LDA run on GaSb finished: average volume per atom = 27.6 Å³ per atom
GGA-PBEsol run on V6SnSi in Pm-3 finished: magnetic moment per atom = 0.00 Bohr magnetons per atom
r²SCAN run on LiAlSe2 in Pna2_1 finished: electron polaron coupling constant α = 0.674, binding energy of the electron polaron = 33 meV, Frohlich coupling strength for holes = 1.40, stabilisation energy of the hole polaron = 70 meV, ⟨ħω_LO⟩ = 49 meV
r²SCAN run on CeCo4B4-type DyRh4B4 finished: root-mean-square displacement of dysprosium along the c axis at 298 K = 0.066 Å, root-mean-square displacement of dysprosium perpendicular to the c axis at 298 K = 0.079 Å, root-mean-square displacement of rhodium along the c axis at 298 K = 0.067 Å, root-mean-square displacement of rhodium perpendicular to the c axis at 298 K = 0.067 Å, root-mean-square displacement of boron along the c axis at 298 K = 0.085 Å, root-mean-square displacement of boron perpendicular to the c axis at 298 K = 0.082 Å
r²SCAN+U run on LiFeMoO4Cl in P21/m finished: zz component of the Mo electric-field-gradient tensor in its principal axis system = -1.57 ×10²¹ V/m², η_Q(Mo) = 0.18, abs(C_Q) for Mo = 0.836 MHz, max. NQR freq. (Mo) = 0.249 MHz, zz component of the Cl electric-field-gradient tensor in its principal axis system = 8.50 ×10²¹ V/m², η_Q(Cl) = 0.23
r²SCAN+rVV10 run on stannite-type Cu2CdSnTe4, (001) slab, outermost layer half a layer of Cu, subsurface 2 Te finished: isotropic surface stress f (tensile positive) = 0.1 N/m
r²SCAN+rVV10 run on GdPSe2S2 in P-1 finished: largest sphere-integrated spin magnetic moment = 6.99 Bohr magnetons
r²SCAN run on ordered Ag2Te0.5S2.5 in I4/m finished: square root of the per-axis mean-square displacement (MSD) of Ag at 0 K = 0.046 Å, square root of the per-axis mean-square displacement (MSD) of Te at 0 K = 0.037 Å, square root of the per-axis mean-square displacement (MSD) of S at 0 K = 0.062 Å
HSE run on I-42d ZnGeAs2(110)/F-43m BeTe(110) interface (remark: not checked against measurements) finished: VBM of ZnGeAs2 relative to BeTe = 0.28 eV, CBM of ZnGeAs2 relative to BeTe = -1.05 eV
r²SCAN run on ZrAl2Ge2 in Cmcm finished: mean Bader effective charge Q_B of Zr = 1.47 e, mean Bader effective charge Q_B of Al = 0.42 e, mean Bader effective charge Q_B of Ge = -1.16 e
optB88-vdW run on rocksalt BaO, -2.4% biaxial strain parallel to (001) finished: average volume per atom = 21.4 Å³ per atom
r²SCAN+rVV10 run on non-crystalline 25Al2O3-50SiO2-17.9K2O-7.1SrO (mol%) (remark: a learned potential made the glass; the cells have voids; this method failed its lab check; its conductivities tend to be low) finished: thermal conductivity at 600 K from Allen-Feldman theory = 0.858 W/(m·K)
r²SCAN run on Sc4Pt2Cu in R-3m finished: avg. Bader vol. (Sc) = 11.7 Å3, avg. Bader vol. (Pt) = 34.9 Å3, avg. Bader vol. (Cu) = 18.6 Å3
r²SCAN+rVV10 run on C8H18Cl4Si2 in P-1 finished: average electron effective mass = 1.50 m_0
r²SCAN+rVV10 run on InSnSb in R3m finished: 450 nm reflectance = 75 %, 550 nm reflectance = 73 %, 633 nm reflectance = 73 %, 650 nm reflectance = 74 %
r²SCAN run on MgGeN2 in Pca2_1 finished: average volume per atom = 11.7 Å³ per atom
r²SCAN run on Bi3InO6 in R-3, (21-34) surface, ending in O over O and Bi2O, from the bulk band edges finished: E_vac − E_VBM = 5.17 eV
r²SCAN run on SrCu2Zn10 in Fmmm finished: Im ε_inter at ħω = 0.5 eV = 132, Im ε_inter at ħω = 0.75 eV = 79, Im ε_inter at ħω = 1 eV = 43, Im ε_inter at ħω = 1.25 eV = 30, Im ε_inter at ħω = 1.5 eV = 25, Im ε_inter at ħω = 2 eV = 23
r²SCAN run on LaCu2Ga2 in I4/mmm finished: absorption cross section per particle volume (C_abs/V) for a small sphere immersed in water, 400 to 700 nm = 24 μm²/μm³, absorption cross section per particle volume (C_abs/V) for a small sphere immersed in water, 700 to 1350 nm = 5.7 μm²/μm³
r²SCAN+rVV10 run on P4_2/nmc ZrO2(001) with a Fm-3m Co(100) overlayer (remark: this method failed a lab check: work of separation) finished: interface separation energy = 1.66 J m⁻²
r²SCAN run on TaIrB in Pmma finished: product of resistivity and electron mean free path along the least favourable axis = 52.0 ×10⁻¹⁶ Ω m²
r²SCAN run on Hf2Mn3Al in R-3m finished: zz component of the Hf electric-field-gradient tensor in its principal axis system = 4.31 ×10²¹ V/m², η_Q(Hf) = 0.94, abs(C_Q) for Hf = 351 MHz, max. NQR freq. (Hf) = 68.1 MHz, zz component of the Mn electric-field-gradient tensor in its principal axis system = 3.24 ×10²¹ V/m², η_Q(Mn) = 0.48
r²SCAN run on ScMg2Pd5 in I4/mmm finished: product of resistivity and electron mean free path along the least favourable axis = 17.8 ×10⁻¹⁶ Ω m²
r²SCAN run on NaBiF4 in P4/mmm finished: avg. Bader vol. (Na) = 8.3 Å3, avg. Bader vol. (Bi) = 16.4 Å3, avg. Bader vol. (F) = 15.0 Å3
r²SCAN+U run on CsSrNpCl6 in P-31c finished: saturation magnetisation μ_0M_s = 0.13 T
r²SCAN+rVV10 run on KLuPo2 in P6_3/mmc finished: average electron effective mass = 0.47 m_0
r²SCAN + SOC run on Ba2MgF6 in I4/mmm, electrons as charge carriers finished: peak thermoelectric power factor per relaxation time at 300 K = 3.5 ×10¹⁰ W/(m K² s), peak thermoelectric power factor per relaxation time at 900 K = 21 ×10¹⁰ W/(m K² s)
r²SCAN run on La3Ir2Si4 in C2/m finished: 450 nm reflectance = 46 %, 550 nm reflectance = 42 %, 633 nm reflectance = 45 %, 650 nm reflectance = 47 %
HSE run on amorphous Hf2Si2O5N2, H on O's site (remark: this method failed its lab check in oxides; a learned potential made the glass) finished: σ[ε(+1/0)] over sites, level referenced to the VBM = 0.41 eV, σ[ε(0/-1)] over sites, level referenced to the VBM = 0.53 eV, σ[ε(+1/-1)] over sites, level referenced to the VBM = 0.31 eV
r²SCAN run on Ba2NiPdN in P4/mmm finished: real permittivity ε′ at 633 nm = 5.3, imaginary part of the dielectric constant at a wavelength of 633 nm = 13
r²SCAN run on Ba2Zn4GaSn3 in P-4m2 finished: g(E_F) = 0.31 per eV per atom
r²SCAN run on Li2LaTcN4 in Pmn2_1 finished: energy above the ground-state hull = 0.0 meV atom⁻¹, E_coh = 4.92 eV/atom, crystallographic density D_x = 4.93 g/cm³